Simulation summary

Hf6In5Sb (Cmmm)
functional: r²SCAN
zz component of the Sb electric-field-gradient tensor in its principal axis system: -13.9 ×10²¹ V/m²
Sb-site field-gradient asymmetry parameter: 0.37
magnitude of C_Q(Sb): 182 MHz
highest pure quadrupole resonance frequency of antimony: 53.2 MHz

F6FrMgV (Imma)
functional: r2SCAN+U
density-of-states mass of conduction electrons: 33 m₀
effective conduction band density of states (300 K): 4.8e+21 cm⁻³
separation between the lowest conduction band and the next one of the same spin: 1.25 eV
hole DOS effective mass: 37 m₀
effective DOS N_v (T = 300 K): 5.7e+21 cm⁻³
spacing between the uppermost valence band and the next one of like spin: 0.01 eV

indium sulfide (In2S3) (Cmc21), holes
functional: r2SCAN + SOC
maximum S²σ/τ at room temperature: 42 ×10¹⁰ W/(m K² s)
maximum S²σ/τ at 600 K: 72 ×10¹⁰ W/(m K² s)
maximum S²σ/τ at 900 K: 83 ×10¹⁰ W/(m K² s)

RbAc2PaS6 (R3)
functional: r2SCAN+rVV10
formation energy relative to the convex hull: 84 meV per atom
cohesive energy: 5.48 eV/atom
theoretical density: 5.07 g/cm3
formation enthalpy with spin-orbit coupling: -2.101 eV/atom

Ag2SrZn2 (I4/mmm)
functional: r²SCAN
width of the hyperbolic region: 0.00 eV
average interband ε₂ between 800 and 2500 nm: 32

Sc2AlCrO6 (R3)
functional: r2SCAN+U
spacing between the uppermost valence band and the next one of like spin: 0.06 eV

SrTaNO2 (P4mm)
functional: RPA@r2SCAN
E_form: -2.57 eV/atom

BaNiO2 (Cmcm), substitutional Mn on the Ni site
functional: r2SCAN with HSE06 band edges
unpaired electron number in the q = +1 state: 4
unpaired electron number in the q = 0 state: 5
unpaired electron number in the q = -1 state: 4

InO3Sc (Imma)
functional: r²SCAN
softest optical mode frequency at q = 0 (negative if unstable): 31.44 cm⁻¹

C3Ta4 (01-18) surface (R-3m)
functional: r²SCAN
surface formation energy: 2.68 J/m^2

FeO6V2 (P1)
functional: r2SCAN+U
mean atomic volume: 15.0 A^3/atom

C3Si2Ta (P3m1), at 6 GPa
functional: MACE-MPA-0 (machine-learned potential)
mean atomic volume: 11.4 A^3/atom

As2Be (C2/c), substitutional O on the As site, site 8f at 0.17 0.06 0.93
functional: HSE06
acceptor ionization energy (0/1-): 0.36 eV
(0/1-) acceptor level below the conduction band: 0.65 eV
(1-/2-) double acceptor level above the valence band: 0.88 eV
(1-/2-) double acceptor level below the conduction band: 0.13 eV

AuPdTi (Cmme), 2 + 2 superlattice
functional: PBEsol
theoretical density: 12.32 g/cm3
average nearest-neighbor distance ⟨d_NN⟩: 2.662 Å
cell parameter a: 4.726 Å
unit-cell parameter b: 8.483 Å
lattice parameter c: 9.444 Å
average distance between Au and its 10 nearest neighbours: 2.797 Å

film of cubic Lu2Ti2O7 (110) on cubic Ge (110)
functional: r2SCAN+rVV10 with HSE06 band edges
hole barrier from Lu2Ti2O7 into Ge: -3.75 eV
electron barrier from Ge into Lu2Ti2O7: -0.154 eV

GaNbPd2 (P4/mmm)
functional: r²SCAN
elastic constant C11: 273 GPa
elastic constant C12: 124 GPa
elastic constant C13: 166 GPa
elastic constant C33: 238 GPa
elastic constant C44: 101 GPa
elastic constant C66: 52.5 GPa